At the r²SCAN level, Ti2Ni3Al (Cmmm) shows a net magnetic moment μ of 0.00 μ_B/atom.

According to r2SCAN+rVV10, Rb3Tl4Cl8 (C2/m) has an electron occupation of the 4p subshell per rubidium atom of 6.0, a VBM-referenced center of mass of the occupied Rb 4p partial DOS of -9.93 eV, an electron occupation of the 6s subshell per thallium atom of 1.8, a VBM-referenced center of mass of the occupied Tl 6s partial DOS of -4.01 eV, an electron occupation of the 6p subshell per thallium atom of 0.8 and an electron occupation of the 3p subshell per chlorine atom of 5.6.

At the r2SCAN + spin-orbit coupling level, montroydite (HgO) (Pnma) shows a spin-orbit-induced spin splitting in the valence band of 0.00 meV, a VB spin-splitting coefficient α of 0.00 eV Å, a conduction band spin-splitting energy of 0.00 meV and a spin-splitting strength α in the conduction band of 0.00 eV Å.

Experiment gives LaNbO4 (C2/c) a refractive index of 2.105 (at 589 nm, middle principal value). At the G0W0+BSE level, LaNbO4 (lanthanum niobate) (Cmc21) (remark: doubtful) shows a binding energy Eb of the lowest-energy direct exciton of 0.516 eV, a lowest optically allowed excitonic transition energy of 4.193 eV and a BSE refractive index at 589 nm of 2.340.

According to r2SCAN+rVV10, RhTeCl (C2/m) has an energy above the hull (EAH) of 0.0 meV/atom, a cohesion energy of 3.92 eV atom⁻¹, a D_calc of 6.33 g/cc and a ΔHf (incl. SOC) of -0.698 eV atom⁻¹.

At the r2SCAN+rVV10 level, K3Gd(C2O4)3·3H2O (P-1) shows a valence band edge splitting ΔEv between spin channels of 0.00 eV and an opposite-spin conduction band edge above the CBM of 0.01 eV.

At the r²SCAN level, a TiIr3/β-Ga2O3 (100) Schottky junction shows an interfacial energy of 1.35 J/m^2.

At the r²SCAN level, Rb4K2In2O5 (C2/m) shows a ΔE(VB1–VB2) of 0.90 eV.

At the r²SCAN level, KAg2As2 (I4/mmm) shows a D_calc of 5.99 g/cc, an energy relative to competing phases of 47 meV/atom, a cohesion energy of 2.71 eV atom⁻¹ and a DOS at EF of 0.25 per eV per atom.

According to PBEsol, Mg2TiO4 (C2/m) (on the lattice of Mg2ZrO4) has a calculated lowest direct band-gap energy E_dir of 2.523 eV.

According to r²SCAN, Ti4CN (P21/c) has a ΔSC of 0.026 meV, a London magnetic penetration depth of 65 nm, a coherence length of 2000 nm, a γ (with electron-phonon mass enhancement) of 10 mJ/(K² mol of formula units), a Fermi-level density of states g(EF) summed over spin of 0.53 per eV per atom and a plasma energy ħω_p of 3.5 eV.

According to r2SCAN with the coupling to phonons, Pd4AuB (C2/c) has an electronic heat capacity coefficient γel (r2SCAN functional) of 4.97 mJ/(mol K²).